{"formula": "Sc4Pt2Ga5", "sg": "P2/m", "xc": "r²SCAN", "shear elastic modulus [GPa]": 49.3, "elastic modulus (E) [GPa]": 126, "Poisson's ratio σ": 0.28, "crystal density [g/cm3]": 7.59, "inverse volume compressibility [GPa]": 92.1, "universal elastic anisotropy (A_U)": 0.40}
{"formula": "monoclinic FeC2O4·2H2O", "xc": "r2SCAN+U+rVV10", "compression modulus [GPa]": 34}
{"formula": "Ba2 Cr1 O6 Pd1", "sg": "P-3m1", "xc": "HSE06", "calculated band gap [eV]": 2.1}
{"formula": "Sb", "sg": "Im-3m", "xc": "r2SCAN+rVV10", "interband contribution to ε_2 at 3 eV": 7.8, "interband contribution to ε_2 at 5 eV": 4.0}
{"formula": "Au4 Ba2 Ge3 In1", "sg": "P-4m2", "xc": "r²SCAN", "Ba 5d partial density of states at the Fermi level per eV per Ba atom": 0.46, "Au 5d partial density of states at the Fermi level per eV per Au atom": 0.12, "In 5s partial density of states at the Fermi level per eV per In atom": 0.091, "In 5p partial density of states at the Fermi level per eV per In atom": 0.50, "Ge 4s partial density of states at the Fermi level per eV per Ge atom": 0.045, "Ge 4p partial density of states at the Fermi level per eV per Ge atom": 0.55}
{"formula": "Si", "case": "Se(Si)-V(Si)", "xc": "r²SCAN", "association energy for Se(Si)^{+} + V(Si)^{0} ⇌ (Se(Si)-V(Si))^{+} (positive means attraction) [eV]": 2.36, "association energy for Se(Si)^{+} + V(Si)^{-} ⇌ (Se(Si)-V(Si))^{0} (positive means attraction) [eV]": 2.49, "association energy for Se(Si)^{0} + V(Si)^{-} ⇌ (Se(Si)-V(Si))^{-} (positive means attraction) [eV]": 2.26}
{"formula": "Al1 Ga2 N3", "sg": "Imm2", "case": "Si(Ga)", "xc": "r2SCAN with HSE06 band edges", "donor level (+/0) above E_v [eV]": 3.73, "donor level (+/0) below E_c [eV]": 0.04}
{"formula": "Cl8 H2 Nb1 Rb1", "sg": "P-1", "xc": "r2SCAN+rVV10 shifted to the HSE06 gap", "threshold energy for direct absorption of 1 per micrometer [eV]": 3.48, "calculated offset of the absorption onset above the band gap [eV]": 0.07, "threshold energy for direct absorption of 10 per micrometer [eV]": 3.61, "α at 589 nm (direct transitions only) [per μm]": 0.00, "theoretical maximum power conversion efficiency of a 0.5 μm thick solar cell from direct absorption [%]": 1.3}
{"formula": "Ag1 In1 Te4 Zn2", "sg": "I-42m", "case": "F(Te)", "xc": "HSE06", "transition level (+/-) above E_v [eV]": 0.92, "transition level (+/-) below E_c [eV]": 0.61}
{"formula": "Ge1 In1 Mg1", "sg": "P-62m", "xc": "r²SCAN", "shear elastic modulus [GPa]": 18.4, "elastic modulus (E) [GPa]": 49.7, "Poisson's ratio σ": 0.35, "crystal density [g/cm3]": 5.41, "inverse volume compressibility [GPa]": 54.6, "universal elastic anisotropy (A_U)": 0.27}
{"formula": "Pt3 Sc3 Zn1", "sg": "Cmcm", "xc": "r²SCAN", "DOS at E_F [per eV per atom]": 0.64}
{"formula": "Hf1 Ir9 Nb2", "sg": "P-3m1", "xc": "r²SCAN", "calculated band gap [eV]": 0.0}